Task: estimate the r2SCAN meta-GGA result for hexagonal Na₂OsO₄(101̄0) surface (space group P6̄2m, hexagonal) (top layer O, then O and NaOs).
Answer: work function 5.0 eV

Q: What does r2SCAN meta-GGA give for VRhIr2 (space group Ama2)?
A: The elastic constant (C11) is 636 GPa, the elastic constant (C12) is 182 GPa, the elastic constant (C13) is 182 GPa, the elastic constant (C22) is 595 GPa, the elastic constant (C23) is 191 GPa and the elastic constant (C33) is 592 GPa.

Task: estimate the r²SCAN + SOC result for Heusler Co₂HfAl.
Answer: orbital moments (spins along c, Co) 0.049 μB and orbital moments (spins along a, Co) 0.045 μB

Q: What does r2SCAN meta-GGA give for non-crystalline iron-cobalt-zirconium (62 at.% Fe, 28 at.% Co and 10 at.% Zr) (remark: a learned potential made the glass; some cells are partly ordered; this method failed its lab check)?
A: The vibrational thermal conductivity at 300 K is 0.87 W/(m K).

Task: estimate the r2SCAN meta-GGA result for Sc5P3 (space group P63/mcm).
Answer: shear modulus 72.8 GPa, Young's modulus 177 GPa, Poisson ratio 0.22, density 3.67 g/cm³, hydrostatic bulk modulus 104 GPa and universal anisotropy index 0.06

Task: estimate the r²SCAN+rVV10 result for orthorhombic PdGeTe₄ (space group Cmc2₁, orthorhombic).
Answer: field gradient Vzz (Pd) 2.34 ×10²¹ V/m², field gradient's asymmetry (Pd) 0.48, quadrupole coupling size (Pd) 37.3 MHz, highest NQR line (Pd) 10.8 MHz, field gradient Vzz (Ge) -10.2 ×10²¹ V/m² and field gradient's asymmetry (Ge) 0.30

Q: What does GW (G0W0@r²SCAN) give for Tl3NbSe4 (space group I-43m)?
A: The calculated band gap is 2.9 eV.

Q: What does HSE06 hybrid DFT give for monoclinic Sc₄Ni₄Ga₃Si (space group P2/m, monoclinic)?
A: The volume is 15 Å³ per atom.

Task: estimate the HSE06 hybrid DFT result for BaNiPaS3 (space group Cmcm).
Answer: sizes of the largest moments within atomic spheres (Pa) 0.69 μB

Task: estimate the HSE12s+SOC result for hexagonal Lu₃O (space group P6₃/mcm, hexagonal).
Answer: calculated band gap 0.0 eV

Task: estimate the r²SCAN+U result for triclinic La₄Co₃FeO₁₂ (space group P1̄, triclinic).
Answer: bulk modulus 179 GPa

Task: estimate the r²SCAN+rVV10 result for tetragonal RbInTe₂ (space group I4/mcm, tetragonal).
Answer: gap slope with pressure -44.4 meV/GPa, calculated gap slope with log volume 0.90 eV, calculated least direct gap slope with log volume 0.25 eV and hydrostatic bulk modulus 20.2 GPa